First-principles data

With r2SCAN, we obtain for BeCN₂ [I-4m2, tetragonal] a hull distance of 57 meV per atom, an E_coh per atom of 5.79 eV/atom and a mass density of 2.15 g cm⁻³. With r2SCAN, we obtain for LuScO₃ (lutetium scandate) [P6₃/mmc, hexagonal] a dE_g/dP of 1.6 meV/GPa, a calculated band gap volume deformation potential of -0.27 eV, a calculated direct-gap volume deformation potential aV of -0.40 eV and a bulk modulus B of 170 GPa. With HSE06, we obtain for TiCoCuIn [F-43m, cubic] (remark: without LO-TO splitting) a highest-frequency Γ mode without LO–TO splitting of 230 cm⁻¹. With r2SCAN+rVV10, we obtain for FeTaTe₃ [P2₁/m, monoclinic] (T = 600 K) a lattice heat conductivity of 2.1 W m-1 K-1, an isotopically pure lattice thermal conductivity of 2.1 W m-1 K-1, a lattice thermal conductivity at a grain size of 100 nm of 1.6 W m-1 K-1, a phonon thermal diffusivity of 1.4 mm²/s, a CV per unit volume of 1.53 MJ/(m³ K) and a heat-capacity-weighted mean anharmonic linewidth relative to frequency (%) of 2.5. With PBEsol, we obtain for Y₃SiC [Pm-3m, cubic] a density of states within about 0.2 eV of the Fermi energy of 0.409 states/eV per atom, a Voigt–Reuss–Hill shear modulus of 68.56 GPa, a Hill-averaged Young's modulus of 164.5 GPa, a stiffness matrix element C11 of 212.6 GPa, a stiffness matrix element C12 of 30.77 GPa and a stiffness matrix element C44 of 56.70 GPa. Calculations on ScAlN₂(110) (Pmc2₁) [wurtzite (10-10)] on an InGaP₂(100) (P-4m2) [zincblende (110)] substrate with r2SCAN+rVV10 yield a work of separation per unit area of 1.26 J m-2, a shortest distance across the interface of 1.75 Å and an interfacial dipole energy of -1.61 eV. Calculations on PtAl(111) (P2₁3) on a CaO₂H₂(0001) (P-3m1) substrate with r2SCAN+rVV10 (remark: this method failed a lab check: work of separation) yield a work of separation per unit area of 0.88 J m-2. Calculations on NaCe5Te8 [I-4] with r2SCAN+rVV10 yield an electron mass m* in the basal (ab) plane of 36 m₀ and a c-axis electron effective mass of 48 m₀. Calculations on Pd₂Cu₃Zn₃ [Pmmm, orthorhombic] with r2SCAN yield an average partial charge on palladium by Bader partitioning of -0.53 e, an average partial charge on copper by Bader partitioning of 0.02 e and an average partial charge on zinc by Bader partitioning of 0.33 e. With r2SCAN, we obtain for the (101) face of Mg(OH)F (magnesium hydroxyfluoride) [Pnma, orthorhombic] (top layer H, then F) a vertical relaxation of surface hydrogen (negative towards the centre of the slab) of -0.12 Å. With r2SCAN, we obtain for ScNiIrSi3 [I4/mmm] a bare Drude plasma energy of 3.67 eV, a lowest principal unscreened plasma frequency of 2.89 eV, an energy of the lowest-lying plasmon of 19.47 eV, a percentage of solar radiation absorbed by an opaque slab of 48 %, a luminous transmittance T_lum for a 10 nm thin film of 26 % and a width of the hyperbolic region of 0.00 eV. Calculations on Sc6GaAs2Se3 [C2/m] with r2SCAN yield a Sc 3d partial density of states at the Fermi level per eV per Sc atom of 0.46, a Ga 4s partial density of states at the Fermi level per eV per Ga atom of 0.002, a Ga 4p partial density of states at the Fermi level per eV per Ga atom of 0.34, an As 4s partial density of states at the Fermi level per eV per As atom of 0.002, an As 4p partial density of states at the Fermi level per eV per As atom of 0.052 and a Se 4p partial density of states at the Fermi level per eV per Se atom of 0.050.